r2SCAN+U and HSE06 predicts that In1 Mo1 O6 Sn1 (space group No. 102) has a maximum longitudinal piezoelectric coefficient e33* of 0.33 C/m2, a maximum longitudinal piezoelectric coefficient d33* of 1.0 pC/N, a maximum shear piezoelectric coefficient d of 1.2 pC/N, a hydrostatic charge coefficient dh (absolute value) of 0.6 pC/N, a maximum longitudinal piezoelectric voltage coefficient of 6.5 mV m/N and a maximum k_t² of 0.2 %.
r2SCAN+rVV10 and r2SCAN predicts that Sr4BiNTe (space group I4mm) has a maximum longitudinal piezoelectric coefficient e33* of 0.99 C/m2, a maximum longitudinal piezoelectric coefficient d33* of 22.9 pC/N, a maximum shear piezoelectric coefficient d of 24.3 pC/N, a hydrostatic charge coefficient dh (absolute value) of 1.5 pC/N, a maximum longitudinal piezoelectric voltage coefficient of 139 mV m/N and a maximum k_t² of 9.5 %.
r2SCAN+rVV10 and r2SCAN predicts that CuAu-ordered CuAlSe₂ (space group No. 115) has a maximum longitudinal piezoelectric coefficient e33* of 0.03 C/m2, a maximum longitudinal piezoelectric coefficient d33* of 0.9 pC/N, a maximum shear piezoelectric coefficient d of 2.1 pC/N, a hydrostatic charge coefficient dh (absolute value) of 0.0 pC/N, a maximum longitudinal piezoelectric voltage coefficient of 12.7 mV m/N and a maximum k_t² of 0.0 %.
r2SCAN meta-GGA gives α-quartz-type GaAsO₄ (space group No. 152) a maximum longitudinal piezoelectric coefficient e33* of 0.24 C/m2, a maximum longitudinal piezoelectric coefficient d33* of 7.4 pC/N, a maximum shear piezoelectric coefficient d of 15.4 pC/N, a hydrostatic charge coefficient dh (absolute value) of 0.0 pC/N, a maximum longitudinal piezoelectric voltage coefficient of 128 mV m/N and a maximum k_t² of 1.9 %.
r2SCAN+rVV10 and r2SCAN predicts that ordered Mg₀.₅Cd₀.₅Se₀.₅S₀.₅ (space group No. 156) has a maximum longitudinal piezoelectric coefficient e33* of 0.48 C/m2, a maximum longitudinal piezoelectric coefficient d33* of 10.3 pC/N, a maximum shear piezoelectric coefficient d of 15.2 pC/N, a hydrostatic charge coefficient dh (absolute value) of 0.4 pC/N, a maximum longitudinal piezoelectric voltage coefficient of 134 mV m/N and a maximum k_t² of 3.7 %.
r2SCAN+rVV10 and r2SCAN predicts that Cs1 S4 Si1 Tb1 (space group No. 19) has a maximum longitudinal piezoelectric coefficient e33* of 0.01 C/m2, a maximum longitudinal piezoelectric coefficient d33* of 0.1 pC/N, a maximum shear piezoelectric coefficient d of 2.6 pC/N, a hydrostatic charge coefficient dh (absolute value) of 0.0 pC/N, a maximum longitudinal piezoelectric voltage coefficient of 1.3 mV m/N and a maximum k_t² of 0.0 %.
r2SCAN and HSE06 gives FeGa2S4 (space group I-42m) a maximum longitudinal piezoelectric coefficient e33* of 0.02 C/m2, a maximum longitudinal piezoelectric coefficient d33* of 0.4 pC/N, a maximum shear piezoelectric coefficient d of 1.6 pC/N, a hydrostatic charge coefficient dh (absolute value) of 0.0 pC/N, a maximum longitudinal piezoelectric voltage coefficient of 4.9 mV m/N and a maximum k_t² of 0.0 %.
r2SCAN meta-GGA gives wurtzite BP (space group No. 186) a maximum longitudinal piezoelectric coefficient e33* of 0.33 C/m2, a maximum longitudinal piezoelectric coefficient d33* of 0.7 pC/N, a maximum shear piezoelectric coefficient d of 0.9 pC/N, a hydrostatic charge coefficient dh (absolute value) of 0.1 pC/N, a maximum longitudinal piezoelectric voltage coefficient of 8.9 mV m/N and a maximum k_t² of 0.3 %.
r2SCAN meta-GGA predicts that As4 Ga2 Si1 Zn1 (space group No. 121) has a maximum longitudinal piezoelectric coefficient e33* of 0.18 C/m2, a maximum longitudinal piezoelectric coefficient d33* of 1.5 pC/N, a maximum shear piezoelectric coefficient d of 3.2 pC/N, a hydrostatic charge coefficient dh (absolute value) of 0.0 pC/N, a maximum longitudinal piezoelectric voltage coefficient of 12.8 mV m/N and a maximum k_t² of 0.2 %.
r2SCAN+U and HSE06 predicts that beta1-K₂UF₆ has a maximum longitudinal piezoelectric coefficient e33* of 0.26 C/m2, a maximum longitudinal piezoelectric coefficient d33* of 6.5 pC/N, a maximum shear piezoelectric coefficient d of 13.0 pC/N, a maximum longitudinal piezoelectric voltage coefficient of 120 mV m/N, a maximum k_t² of 1.7 % and a highest thickness-shear piezoelectric coupling K² of 6.3 %.
r2SCAN meta-GGA gives CdC₇H₂O₆·3H₂O (space group No. 1) a maximum longitudinal piezoelectric coefficient e33* of 0.44 C/m2, a maximum longitudinal piezoelectric coefficient d33* of 16.5 pC/N, a maximum shear piezoelectric coefficient d of 30.8 pC/N, a hydrostatic charge coefficient dh (absolute value) of 6.1 pC/N, a maximum longitudinal piezoelectric voltage coefficient of 341 mV m/N and a maximum k_t² of 6.4 %.
r2SCAN meta-GGA gives As4 Be1 Si2 Zn1 (space group No. 82) a maximum longitudinal piezoelectric coefficient e33* of 0.16 C/m2, a maximum longitudinal piezoelectric coefficient d33* of 1.1 pC/N, a maximum shear piezoelectric coefficient d of 2.2 pC/N, a hydrostatic charge coefficient dh (absolute value) of 0.0 pC/N, a maximum longitudinal piezoelectric voltage coefficient of 11.2 mV m/N and a maximum k_t² of 0.1 %.
r2SCAN meta-GGA gives F1 Li1 N8 Si4 Sr4 (space group No. 104) a maximum longitudinal piezoelectric coefficient e33* of 0.18 C/m2, a maximum longitudinal piezoelectric coefficient d33* of 0.6 pC/N, a maximum shear piezoelectric coefficient d of 0.9 pC/N, a hydrostatic charge coefficient dh (absolute value) of 0.3 pC/N, a maximum longitudinal piezoelectric voltage coefficient of 4.8 mV m/N and a maximum k_t² of 0.1 %.
r2SCAN meta-GGA predicts that Bi1 Cu2 O2 S2 Y1 (space group No. 99) has a maximum longitudinal piezoelectric coefficient e33* of 0.71 C/m2, a maximum longitudinal piezoelectric coefficient d33* of 10.3 pC/N, a maximum shear piezoelectric coefficient d of 25.3 pC/N, a hydrostatic charge coefficient dh (absolute value) of 1.9 pC/N, a maximum longitudinal piezoelectric voltage coefficient of 35.7 mV m/N and a maximum k_t² of 1.3 %.
r2SCAN meta-GGA predicts that VIrGe (space group F-43m) has a maximum longitudinal piezoelectric coefficient e33* of 0.96 C/m2, a maximum longitudinal piezoelectric coefficient d33* of 5.2 pC/N, a maximum shear piezoelectric coefficient d of 9.1 pC/N, a hydrostatic charge coefficient dh (absolute value) of 0.0 pC/N, a maximum longitudinal piezoelectric voltage coefficient of 14.9 mV m/N and a maximum k_t² of 0.8 %.
r2SCAN+rVV10 and r2SCAN predicts that Ag1 In3 Se5 (space group No. 1) has a maximum longitudinal piezoelectric coefficient e33* of 0.34 C/m2, a maximum longitudinal piezoelectric coefficient d33* of 7.6 pC/N, a maximum shear piezoelectric coefficient d of 13.0 pC/N, a hydrostatic charge coefficient dh (absolute value) of 2.3 pC/N, a maximum longitudinal piezoelectric voltage coefficient of 78.3 mV m/N and a maximum k_t² of 2.0 %.
r2SCAN and HSE06 gives Cu2 Lu2 O5 (space group No. 33) a maximum longitudinal piezoelectric coefficient e33* of 0.08 C/m2, a maximum longitudinal piezoelectric coefficient d33* of 0.2 pC/N, a maximum shear piezoelectric coefficient d of 0.5 pC/N, a hydrostatic charge coefficient dh (absolute value) of 0.7 pC/N, a maximum longitudinal piezoelectric voltage coefficient of 2.1 mV m/N and a maximum k_t² of 0.0 %.
r2SCAN meta-GGA predicts that F13 Sb4 Tl1 (space group No. 82) has a maximum longitudinal piezoelectric coefficient e33* of 0.72 C/m2, a hydrostatic charge coefficient dh (absolute value) of 0.0 pC/N, a maximum longitudinal piezoelectric voltage coefficient of 219 mV m/N and a maximum k_t² of 6.1 %.
r2SCAN meta-GGA gives ordered Cu₃Ta₀.₅Nb₀.₅S₄ (space group No. 115) a maximum longitudinal piezoelectric coefficient e33* of 0.11 C/m2, a maximum longitudinal piezoelectric coefficient d33* of 2.9 pC/N, a maximum shear piezoelectric coefficient d of 5.0 pC/N, a hydrostatic charge coefficient dh (absolute value) of 0.0 pC/N, a maximum longitudinal piezoelectric voltage coefficient of 51.1 mV m/N and a maximum k_t² of 0.3 %.
r2SCAN meta-GGA gives LaMoO4Br (space group Pc) a maximum longitudinal piezoelectric coefficient e33* of 1.29 C/m2, a maximum longitudinal piezoelectric coefficient d33* of 19.3 pC/N, a maximum shear piezoelectric coefficient d of 23.1 pC/N, a hydrostatic charge coefficient dh (absolute value) of 2.6 pC/N, a maximum longitudinal piezoelectric voltage coefficient of 143 mV m/N and a maximum k_t² of 11.5 %.
r2SCAN+rVV10 and r2SCAN predicts that SrAg2SnSe3S (space group P1) has a maximum longitudinal piezoelectric coefficient e33* of 0.38 C/m2, a maximum longitudinal piezoelectric coefficient d33* of 15.8 pC/N, a maximum shear piezoelectric coefficient d of 25.4 pC/N, a hydrostatic charge coefficient dh (absolute value) of 4.0 pC/N, a maximum longitudinal piezoelectric voltage coefficient of 97.4 mV m/N and a maximum k_t² of 1.4 %.
r2SCAN meta-GGA gives ordered Ba₁.₅Sr₀.₅MgSi₂O₇ (space group No. 8) a maximum longitudinal piezoelectric coefficient e33* of 0.12 C/m2, a maximum longitudinal piezoelectric coefficient d33* of 0.9 pC/N, a maximum shear piezoelectric coefficient d of 2.8 pC/N, a hydrostatic charge coefficient dh (absolute value) of 0.8 pC/N, a maximum longitudinal piezoelectric voltage coefficient of 13.3 mV m/N and a maximum k_t² of 0.2 %.
r2SCAN meta-GGA gives ordered Ga₀.₂₅Al₀.₇₅N (space group No. 31) a maximum longitudinal piezoelectric coefficient e33* of 1.23 C/m2, a maximum longitudinal piezoelectric coefficient d33* of 4.0 pC/N, a maximum shear piezoelectric coefficient d of 5.0 pC/N, a hydrostatic charge coefficient dh (absolute value) of 0.5 pC/N, a maximum longitudinal piezoelectric voltage coefficient of 44.4 mV m/N and a maximum k_t² of 4.4 %.
r2SCAN meta-GGA gives BaBe2Si2O7 (space group Pmn21) a maximum longitudinal piezoelectric coefficient e33* of 0.77 C/m2, a maximum longitudinal piezoelectric coefficient d33* of 3.6 pC/N, a maximum shear piezoelectric coefficient d of 2.6 pC/N, a hydrostatic charge coefficient dh (absolute value) of 5.0 pC/N, a maximum longitudinal piezoelectric voltage coefficient of 44.7 mV m/N and a maximum k_t² of 3.7 %.